First-principles data

According to r2SCAN, Pt₉La₂Sr in R-3m has a first-neighbor distance r(Pt–Pt) of 2.71 Å, a nearest-neighbour La–Pt distance of 3.11 Å and a nearest-neighbour Sr–Pt distance of 3.17 Å.

At the r2SCAN level, CrRbO₃Cl in P2₁/c shows a nearest-neighbour Cr–O distance of 1.60 Å, a nearest-neighbour Cr–Cl distance of 2.17 Å and a nearest-neighbour Rb–O distance of 2.92 Å.

According to r2SCAN, Zn₂Na₂O₃ in P2₁/c has a nearest-neighbour Zn–O distance of 1.94 Å and a nearest-neighbour Na–O distance of 2.32 Å.

At the r2SCAN level, Zn₄Pt in Im-3m shows a nearest-neighbour Pt–Zn distance of 2.48 Å.

According to r2SCAN, Mo₂Ce₂C₃ in C2/m has a nearest-neighbour Mo–C distance of 2.04 Å and a nearest-neighbour Ce–C distance of 2.46 Å.

According to r2SCAN+rVV10, PaLiKCl₆ in P-31c has a nearest-neighbour Li–Cl distance of 2.58 Å, a nearest-neighbour Pa–Cl distance of 2.65 Å and a nearest-neighbour K–Cl distance of 3.08 Å.

At the r2SCAN+rVV10 level, Cd₂MgTe₃ in Cc shows a nearest-neighbour Mg–Te distance of 2.78 Å and a nearest-neighbour Cd–Te distance of 2.82 Å.

At the r2SCAN level, Hf4GePN2 in P-6m2 shows a nearest-neighbour Hf–N distance of 2.26 Å, a nearest-neighbour Hf–P distance of 2.60 Å and a nearest-neighbour Hf–Ge distance of 2.82 Å.

According to r2SCAN+rVV10, ErHoGeBr₂ in P3m1 has a nearest-neighbour Er–Ge distance of 2.82 Å, a nearest-neighbour Ho–Ge distance of 2.83 Å, a nearest-neighbour Er–Br distance of 2.92 Å and a nearest-neighbour Ho–Br distance of 2.93 Å.

According to r2SCAN, monoclinic SiP₂O₇ has a nearest-neighbour P–O distance of 1.50 Å and a nearest-neighbour Si–O distance of 1.74 Å.

At the r2SCAN level, MnCoPtZn in F-43m shows a nearest-neighbour Co–Zn distance of 2.60 Å and a nearest-neighbour Mn–Pt distance of 2.60 Å.

At the r2SCAN level, SiO₂ in Ibam shows a nearest-neighbour Si–O distance of 1.61 Å.

At the r2SCAN level, In₃Pd₁₂Ge in P4/mmm shows a nearest-neighbour Pd–Ge distance of 2.72 Å, a first-neighbor distance r(Pd–Pd) of 2.72 Å and a nearest-neighbour Pd–In distance of 2.81 Å.

According to r2SCAN+rVV10, C₁₄H₁₇Cl₃CuN₂O₂ in P-1 has a nearest-neighbour H–C distance of 1.08 Å, a nearest-neighbour C–O distance of 1.29 Å, a nearest-neighbour N–C distance of 1.29 Å, a first-neighbor distance r(C–C) of 1.38 Å, a nearest-neighbour C–Cl distance of 1.77 Å and a nearest-neighbour N–Cu distance of 1.90 Å.

At the r2SCAN level, InPdTi in Cmcm shows a nearest-neighbour Pd–In distance of 2.74 Å and a nearest-neighbour Ti–Pd distance of 2.74 Å.

According to r2SCAN, RbCr5S8 in C2/m has a nearest-neighbour Cr–S distance of 2.36 Å and a nearest-neighbour Rb–S distance of 3.41 Å.

According to r2SCAN, Ga₄Ir₃RhSr₂ in P-4m2 has a nearest-neighbour Ir–Ga distance of 2.49 Å, a nearest-neighbour Rh–Ga distance of 2.49 Å and a nearest-neighbour Sr–Rh distance of 3.26 Å.

According to r2SCAN+U, MoSrRbF₆ in Imma has a nearest-neighbour Mo–F distance of 2.04 Å, a nearest-neighbour Sr–F distance of 2.37 Å and a nearest-neighbour Rb–F distance of 3.01 Å.

At the r2SCAN level, AuS in C2/c shows a nearest-neighbour Au–S distance of 2.37 Å.

According to r2SCAN, Sn₄Au₂Pt in C2/m has a nearest-neighbour Pt–Sn distance of 2.72 Å and a nearest-neighbour Au–Sn distance of 2.75 Å.

According to r2SCAN, RhCa₂O₄ in Cmmm has a nearest-neighbour Rh–O distance of 2.03 Å and a nearest-neighbour Ca–O distance of 2.32 Å.

At the r2SCAN level, SrNiSi in P21/c shows a nearest-neighbour Ni–Si distance of 2.22 Å and a nearest-neighbour Sr–Ni distance of 2.94 Å.

At the r2SCAN+rVV10 level, Li2SeI6 in R-3 shows a nearest-neighbour Se–I distance of 2.83 Å and a nearest-neighbour Li–I distance of 2.93 Å.

According to r2SCAN+rVV10, Y6Sb2AsTe3 in C2/m has a nearest-neighbour Y–As distance of 2.83 Å, a nearest-neighbour Y–Sb distance of 3.01 Å and a nearest-neighbour Y–Te distance of 3.08 Å.